As2In4NP [R3m]
functional: r²SCAN+SOC
unit cell volume (hexagonal axes): 584.5 Å³
number of atoms in the cell: 24
volume per atom: 24.35 Å³

Cu2LiZn [Fm-3m]
functional: GGA-PBEsol
unit cell volume: 191.7 Å³
number of formula units Z: 4

Co2CuSn [P4/mmm]
functional: r²SCAN
remark: doubtful: it relaxed to a cell whose proportions differ from the given one's by over 8%
unit cell volume: 53.93 Å³
number of atoms in the cell: 4
volume per atom: 13.48 Å³

TmTa2Fe9 [R-3m]
functional: r²SCAN
unit cell volume (hexagonal axes, Z = 3): 493.6 Å³

CsCu(SO4)2 [C2/m]
functional: r²SCAN+U
volume of the conventional unit cell (24 atoms): 355.4 Å³

HfMo2N3 [Immm]
functional: GGA-PBE
unit cell volume (12 atoms): 130.6 Å³

N3SrW [P1]
functional: r²SCAN
unit cell volume: 143.6 Å³
number of atoms in the cell: 10

Sb2SiV4 [I4/mcm]
functional: r²SCAN
volume of the unit cell (28 atoms): 474.0 Å³

Cl6InScSr [P-31c]
functional: r²SCAN+rVV10
unit cell volume (Z = 2): 547.0 Å³

F8InTi2 [Immm]
functional: r²SCAN+U
unit cell volume (Z = 2): 367.6 Å³
volume per atom: 16.71 Å³

ordered GaI0.5Br0.5 [C2/m]
functional: PET-MAD-S 1.6+D3(BJ) (machine-learned potential)
cell volume V (16 atoms): 543.4 Å³

ZnSnWSe5 [P-1]
functional: r²SCAN+rVV10
cell volume V (Z = 8): 1524 Å³

CoSO3·H2O [P2_1/c]
functional: r²SCAN+rVV10
volume of the unit cell (32 atoms): 320.3 Å³
volume per atom: 10.01 Å³

La2Mg3Cd5 [Amm2]
functional: PET-OMat-S (machine-learned potential)
unit-cell volume: 529.0 Å³
number of formula units Z: 2

Cr2NiSSe3 [Cm]
functional: r²SCAN
unit cell volume (14 atoms): 252.8 Å³

ordered Mg0.5Zn0.5F2 [Cmmm]
functional: PBE+D3
unit cell volume (12 atoms): 141.7 Å³

Na3NbO4 [C2/c]
functional: r²SCAN+rVV10
volume of the conventional unit cell (64 atoms): 755.8 Å³

rock-salt LiBr [Fm-3m]
functional: GGA-PBE
volume of the conventional unit cell: 168.7 Å³
number of formula units Z: 4

K2In2BiSb [P4/nmm]
functional: GGA-PBEsol
unit-cell volume: 435.5 Å³
number of atoms in the cell: 12

CsMgScSe3 [Cmcm]
functional: r²SCAN
conventional cell volume (24 atoms): 710.2 Å³

LaNbO4 [I41/a]
functional: TM
unit cell volume: 336.3 Å³
number of atoms in the cell: 24

Sb3AsS3 [R-3m]
functional: rev-vdW-DF2
conventional cell volume (hexagonal axes): 1047 Å³
number of formula units Z: 6
volume per atom: 24.94 Å³

CuPd2Sc [I4/mmm]
functional: r²SCAN+SOC
volume of the unit cell: 121.2 Å³
number of formula units Z: 2

GaN2Y [P-4m2]
functional: PW91
volume of the conventional unit cell: 60.50 Å³
number of formula units Z: 1